## As3 Cd3 S2 Sc3 Se1 [Cm]
mBEEF results
CdScAsS–CdScAsSe mixing energy (R3m endmembers as reference): -0.099 meV atom⁻¹